Calculations on Ba2YbSbO6 in Fm-3m (at 600 K) with r2SCAN meta-GGA yield a frequency below which heat is carried (50%) of 73 cm-1 and a frequency below which heat is carried (90%) of 181 cm-1.

Calculations on K4PtP2S8 in P-1 with r2SCAN+rVV10 yield a cohesive energy with spin-orbit coupling of 3.71 eV/atom.

Calculations on orthorhombic Sr8CaCu7F32 in Immm with r2SCAN+U yield a volume of 14.3 Å³/atom.

Calculations on monoclinic RbMgUTe3 in P2_1/m with r2SCAN+rVV10 shifted to the HSE06 gap yield a refractive index at 589 nm (at 35° from a) of 2.12, a refractive index at 589 nm (along b) of 2.14 and a refractive index at 589 nm (at 19° from c) of 2.39.